Computed values

With DFT (PBEsol), we obtain for FeNi2 (P-62m, hexagonal) (remark: another spin order may be lower) a net magnetic moment per formula unit of 3.83 μB. Calculations on K4V(CN)6 (P21/c) with r2SCAN meta-GGA yield a net magnetic moment per formula unit of 1.50 μB. With r2SCAN meta-GGA, we obtain for phenacite-type Ge3N4 a net magnetic moment per formula unit of 0.00 μB. Calculations on Ag2SrGeO4 (I222, orthorhombic) with HSE06 hybrid DFT yield a net magnetic moment per formula unit of 0.00 μB. Calculations on HfGeTe3 (Pnma, orthorhombic) with r2SCAN meta-GGA yield a net magnetic moment per formula unit of 0.00 μB. Calculations on Co3MnS8 (R-3, rhombohedral) with r2SCAN meta-GGA yield a net magnetic moment per formula unit of 8.00 μB. Calculations on ZnCo2SbO6 (P1, triclinic) with r²SCAN+U yield a net magnetic moment per formula unit of 0.00 μB. Calculations on RuRhCo4 (C2/m) with HSE03 (remark: doubtful: the cells may be in different spin or electronic states, so their differences needn't come from the stated change; another spin order may be lower) yield a net magnetic moment per formula unit of 10.72 μB. With r²SCAN+rVV10, we obtain for KCaTaS4 (Pnma) a net magnetic moment per formula unit of 0.00 μB. Calculations on EuTe (Fm-3m, cubic) with PBEsol+U yield a net magnetic moment per formula unit of 7.0 μB. With r²SCAN+rVV10, we obtain for AlNbCl8 (C2/m, monoclinic) a net magnetic moment per formula unit of 0.00 μB. With AM05, we obtain for GaMo4S8 (F-43m) a net magnetic moment per formula unit of 0.98 μB.